First-principles data

MnFeCu2Te4 [P-42m, tetragonal]
functional: PET-OMat-S (machine-learned potential)
remark: doubtful: it relaxed to a cell whose proportions differ from the given one's by over 8%
unit-cell volume (8 atoms): 200.2 Å³

CeAuGe [P63mc, hexagonal]
functional: MACE-MPA-0 (machine-learned potential)
cell volume V: 136.4 Å³
number of formula units Z: 2

cubic Laves phase SrRh2
functional: MACE-MPA-0 (machine-learned potential)
cell volume (Z = 8): 469.6 Å³

Pt4B [R-3m, rhombohedral]
functional: GGA-PBEsol
conventional cell volume (hexagonal axes, 30 atoms): 417.0 Å³
volume per atom: 13.90 Å³

TiMoMgC [P63mc, hexagonal]
functional: r2SCAN meta-GGA
cell volume (Z = 2): 117.8 Å³
volume per atom: 14.72 Å³

C20H20I3N4O2Re [P-1, triclinic]
functional: r2SCAN+rVV10
cell volume (Z = 1): 626.0 Å³

RbSr4Sb2I3 [R-3m, rhombohedral]
functional: r2SCAN meta-GGA
cell volume (hexagonal axes, Z = 3): 1258 Å³

Ag12AlGa5 [P-62m, hexagonal]
functional: HSE06 hybrid DFT
unit cell volume: 306.7 Å³
number of atoms in the cell: 18
volume per atom: 17.04 Å³

FeCo2Sn2 [Pmma, orthorhombic]
functional: r2SCAN meta-GGA
conventional cell volume: 154.1 Å³
number of formula units Z: 2
volume per atom: 15.41 Å³

NaAlVO4 [I-4]
functional: GGA-PBEsol
unit cell volume: 205.0 Å³
number of atoms in the cell: 14

Sc2TiAl [P63/mcm]
functional: r2SCAN meta-GGA
cell volume V: 480.2 Å³
number of formula units Z: 6

barium trisulfide [Aea2, orthorhombic]
functional: GGA-PBEsol
volume of the unit cell (16 atoms): 432.8 Å³

Ni6ZnSn [P-6m2, hexagonal]
functional: MACE-MPA-0 (machine-learned potential)
unit cell volume (Z = 1): 97.88 Å³
volume per atom: 12.23 Å³

Co2IrCu3Al3 [Fmm2]
functional: r2SCAN meta-GGA
unit cell volume (Z = 4): 436.8 Å³

Hf3RuZn2 [P4/mmm, tetragonal]
functional: GGA-PBEsol
unit cell volume (Z = 1): 102.2 Å³

NiCu4Zn15 [P4/mmm, tetragonal]
functional: r2SCAN meta-GGA
unit-cell volume: 259.8 Å³
number of formula units Z: 1
volume per atom: 12.99 Å³

In2Ga2Se3Te [P3m1, trigonal]
functional: PBE+D3(BJ)
unit-cell volume: 224.4 Å³
number of atoms in the cell: 8

Sr5Ca4MgTe10 [R-3m, rhombohedral]
functional: r2SCAN meta-GGA
cell volume V (hexagonal axes, 60 atoms): 2063 Å³

Sr2CuO4 [I4/mmm, tetragonal]
functional: vdW-DF
volume of the conventional unit cell (Z = 2): 198.0 Å³

Na2Ga2SSe3 [R3m, rhombohedral]
functional: BEEF-vdW
unit cell volume (hexagonal axes): 659.5 Å³
number of formula units Z: 3

Pt3TeS4Se [R3, rhombohedral]
functional: rVV10
unit cell volume (hexagonal axes, Z = 3): 561.5 Å³

Ag3Al [P63/mmc, hexagonal]
functional: EAM (force field)
cell volume (8 atoms): 136.5 Å³

Cs2Mg2(SO4)3 [P213]
functional: r2SCAN meta-GGA
volume of the unit cell (76 atoms): 1050 Å³

In4N3P [Cm, monoclinic]
functional: GGA-PBEsol
cell volume (Z = 2): 282.6 Å³